Simulation summary

MgHg2Te3 (Cc), (33-1) surface, ending in MgHg2Te3 over MgHg2Te3, from the bulk band edges
functional: r2SCAN+rVV10
valence band maximum below the vacuum level: 5.4 eV

VNi3Zn2 (P4/mmm, No. 123)
functional: DFT-r2SCAN
C11: 306 GPa
C12: 91.6 GPa
C13: 161 GPa
C33: 237 GPa
C44: 123 GPa
C66: 49.4 GPa

YScGa2N4 (P4mm, No. 99), lattice fixed to that of YScIn2N4
functional: DFT-r2SCAN
remark: without LO-TO splitting
highest optical phonon frequency at Γ: 711 cm⁻¹

YRe4Si2 (Cmmm, No. 65)
functional: DFT-r2SCAN
ρ: 12.76 g/cc
ΔE vs. competing phases: 37 meV atom⁻¹
atomization energy per atom: 6.71 eV atom⁻¹
DOS at the Fermi level: 0.64 per eV per atom

Hg3BeTe4 (I-42m, No. 121)
functional: r2SCAN+rVV10
volume per atom: 31 A^3/atom

RbCrF5 (Pmc21)
functional: r2SCAN+U
volume per atom: 15 A^3/atom

MgScSbO5 (P2_1/c, No. 14)
functional: r2SCAN+rVV10
ρ: 5.15 g/cc
ΔE vs. competing phases: 46 meV atom⁻¹
atomization energy per atom: 5.58 eV atom⁻¹

TiSe (P63/mmc), +0.5% uniaxial strain along [0001]
functional: DFT-HSE06
softest optical mode frequency at q = 0 (negative if unstable): 176.5 cm⁻¹

V7Ni (I4/mmm, No. 139)
functional: DFT-r2SCAN
PDOS(E_F) of vanadium 3d orbitals per eV per atom of V: 0.77
PDOS(E_F) of nickel 3d orbitals per eV per atom of Ni: 0.45

Sc7Cl12 (R-3, No. 148)
functional: DFT-r2SCAN
enthalpy of formation: -2.1 eV atom⁻¹

Co2Ni5Cu (Immm, No. 71)
functional: DFT-r2SCAN
ε″ (interband, 0.5 eV): 82
ε″ (interband, 0.75 eV): 57
ε″ (interband, 1 eV): 49
ε″ (interband, 1.25 eV): 39
ε″ (interband, 1.5 eV): 34
ε″ (interband, 2 eV): 24

SrVMoO6 (P1, No. 1), 600 K
functional: r2SCAN+U
lattice thermal conductivity κ_L of an individual 100 nm crystallite along the a axis: 2.1 W/mK
b-axis κ_ph within one 100 nm crystallite: 2.0 W/mK
single-grain lattice thermal conductivity κ_l (c axis, 100 nm grain): 1.0 W/mK

Pd8Sn2Bi (C2/m, No. 12)
functional: DFT-r2SCAN
C_abs/V of a small sphere in water (400–700 nm): 20 μm²/μm³
C_abs/V of a small sphere in water (700–1350 nm): 5.6 μm²/μm³

SrPdSi (P2_13, No. 198)
functional: r2SCAN + spin-orbit coupling
remark: The undoped crystal's own electrons and holes change the coefficient by 10 μV/K or more up to 10²¹ per cm³ at 300 K, up to 10²¹ at 600 K and up to 10²¹ at 900 K, and the second set's often at heavier doping and lower temperature too. Those values hang on the overlap, and on giving electrons and holes the same relaxation time. HSE06 gives these bands no gap
σ/τ (undoped, 300 K): 130 ×10¹⁸ per Ω m s
σ/τ (undoped, 600 K): 130 ×10¹⁸ per Ω m s
σ/τ (undoped, 900 K): 130 ×10¹⁸ per Ω m s

gamma-Y2Si2O7 (P2_1/c, No. 14)
functional: a photodiode's simulation (drift-diffusion, with HSE06's gap and AMSET on r2SCAN's bands)
remark: for evenly absorbed light, since the calculation absorbs none
photodiode cut-off frequency: 0.47 GHz
saturation current density J_sat: 119.8 A/cm²

SrAg6In4 (P-6)
functional: DFT-r2SCAN
rigidity modulus: 16.4 GPa
Young's modulus E: 45.4 GPa
lateral contraction ratio ν: 0.39
ρ: 8.13 g/cc
K: 66.9 GPa
A^U: 1.6